[r²SCAN+rVV10 and r²SCAN] AlLaTe2 (Pm): mean energy of the longitudinal polar phonons = 21 meV
[r2SCAN] Y3Au3Sb4 (I-43d): mean energy of the longitudinal polar phonons = 15 meV
[r2SCAN] AgCdCuSe4Si (I-4): mean energy of the longitudinal polar phonons = 23 meV
[r²SCAN+rVV10 and r²SCAN] Ba2BiInS5 (Cmc21): mean energy of the longitudinal polar phonons = 26 meV